Simulation summary

Within G0W0 from r2SCAN, with the vacuum from r2SCAN, the (100) surface of MgGa2SiN4 [Pmn21] (remark: from the mean of two faces 1.0 eV apart) is found to have a surface G0W0 ionization potential of 7.34 eV and a surface EA (G0W0) of 2.41 eV.